Computed values

According to PET-MAD-S 1.6+D3(BJ) (machine-learned potential), C20H12N4S4 (C2/c) has a unit-cell volume (160 atoms) of 1786 Å³ and a volume per atom of 11.16 Å³.

According to GGA-PBE, NbW (P4/mmm) has a conventional cell volume (2 atoms) of 34.77 Å³.

According to MACE-MPA-0 (machine-learned potential), ordered Sn<sub>0.2</sub>Ge<sub>0.8</sub>Se (I4/mmm) has a unit cell volume of 474.6 Å³ and a number of atoms in the cell of 20.

At the HISS+SOC level, Sr<sub>2</sub>CaIn<sub>3</sub>Bi<sub>6</sub> (C2/m) shows a unit cell volume of 745.2 Å³ and a number of formula units Z of 2.

According to r2SCAN+rVV10, Pu<sub>8</sub>P<sub>4</sub>HCl<sub>8</sub> (R3m) has a cell volume V (hexagonal axes, Z = 3) of 1581 Å³ and a volume per atom of 25.09 Å³.

According to GGA-PBEsol, Mg3RuIr6ZnP6 (R-3m) has a unit cell volume (hexagonal axes, 51 atoms) of 720.1 Å³.

At the r2SCAN+rVV10 level, MgAs2 (C2/m) shows a unit cell volume of 246.1 Å³, a number of atoms in the cell of 12 and a volume per atom of 20.51 Å³.

At the PET-MAD-S 1.6+D3(BJ) (machine-learned potential) level, InAt3 (C2/m) shows a unit cell volume of 642.9 Å³ and a number of atoms in the cell of 16.

At the PET-MAD-S 1.6 (machine-learned potential) level, rock-salt aluminum nitride shows a volume of the conventional unit cell (Z = 4) of 65.88 Å³ and a volume per atom of 8.235 Å³.

According to HISS, ScInZr4N6 (C2/m) has a unit cell volume of 283.9 Å³ and a number of atoms in the cell of 24.

At the GGA-PBEsol level, CdInAsS (R3m) shows a unit-cell volume (hexagonal axes, 12 atoms) of 318.1 Å³.

According to r²SCAN, Tl<sub>2</sub>HSeBr (P2<sub>1</sub>/m) has a unit cell volume (10 atoms) of 283.8 Å³ and a volume per atom of 28.38 Å³.

At the r²SCAN level, Zn<sub>2</sub>BeO<sub>3</sub> (P4<sub>2</sub>/mnm) shows a cell volume V (Z = 4) of 247.2 Å³ and a volume per atom of 10.30 Å³.

According to GGA-PBEsol, HfMo<sub>2</sub>O (Cmmm) has a cell volume V (8 atoms) of 113.6 Å³.

According to HISS, Cd<sub>3</sub>In<sub>3</sub>P<sub>3</sub>Se<sub>2</sub>S (Cm) has a unit cell volume of 627.9 Å³ and a number of formula units Z of 2.

According to r²SCAN, InGa6N4As3 (R3m) has a unit cell volume (hexagonal axes, 42 atoms) of 693.8 Å³.